Computed values

In<sub>5</sub>NAs<sub>3</sub>Sb in #160 by r2SCAN meta-GGA -> unit cell dimension a 4.222 Å, unit-cell parameter c 52.42 Å, crystallographic density D<sub>x</sub> 5.754 g/cm3, average nearest-neighbour interatomic distance 2.520 Å, shortest As–neighbor distance in the first coordination shell 2.604 Å, maximum first-shell bond length around arsenic 2.670 Å
Mg3Al14O24 in Cm, Mg vacancy, site 2a at 0.51 0 0.76 by r2SCAN with HSE06 band edges -> full width at half maximum of the emission band at 300 K for electron capture at charge -1 0.78 eV